Task: estimate the r2SCAN result for Si5O(PO4)6 in R-3.
Answer: incompressibility K 85.8 GPa

Q: What does r²SCAN+rVV10 give for AgMg(110) on Ni2Si(100) (Co2Si structure)?
A: The work of interfacial separation per unit area is 2.50 J/m², the Wad (capped at 2γ_metal) is 2.18 J/m², the wetting angle is 0 deg and the interface distance d_int is 1.77 angstrom.

Task: estimate the r2SCAN result for Zr2CN in P63/mmc.
Answer: net spin moment 0.00 μ_B/atom

Q: What does MS1 give for V substituting for Zr in SrLa2ZrO6 in R3 (1 in 4) (remark: doubtful)?
A: The theoretical largest gap near EF is 1.796 eV.